## Tl4Cu3Br10 (space group I4/mmm)
r2SCAN+rVV10 results
E_above_hull: 18 meV per atom
crystal binding energy relative to isolated atoms: 2.81 eV per atom
electronic DOS g(EF): 0.37 per eV per atom
bare Sommerfeld coefficient: 14.6 mJ/(mol K²)
ρ_calc: 6.50 g/cc
formation energy with SOC: -0.611 eV per atom